{"formula": "MnFeNi5Ga", "sg": "#38", "xc": "DFT-LDA", "remark": "another spin order may be lower", "net moment [μB/formula unit]": 6.85}
{"formula": "Li4Zn5Si3", "sg": "#187", "xc": "GGA-PBEsol", "total spin moment per formula unit [μB]": 0.00}
{"formula": "ZrCoH3", "sg": "#63", "xc": "GGA-PBE", "remark": "other calculations of this phase find no net moment", "total magnetization per formula unit [Bohr magnetons]": 0.70}
{"formula": "Sc2InGa", "sg": "#123", "xc": "r²SCAN", "total spin moment [μB/formula unit]": 0.00}